r2SCAN, harmonic gives ThSi2-type YSi2 a lowest Γ-point optical phonon frequency (r2SCAN, negative if imaginary) of 112 cm-1, a max. phonon frequency at q = 0 (r2SCAN, without NAC) of 427 cm-1, an ω_min at cell-doubling q-points (r2SCAN, negative if imaginary) of 49 cm-1, a frequency of the leading phonon instability in r²SCAN (negative, 0 if no mode is unstable) of 0 cm-1, a highest r2SCAN phonon frequency of 427 cm-1 and a r2SCAN phonon frequency averaged over all modes of 214 cm-1.